DFT results

When the Sc$_{Hf}$-Sr$_{Hf}$ associate in monoclinic HfO$_{2}$ is calculated with DFT-HSE06, the metastable (2-/3-) CTL above the VBM is 1.66 eV and the metastable (2-/3-) CTL below the CBM is 4.02 eV.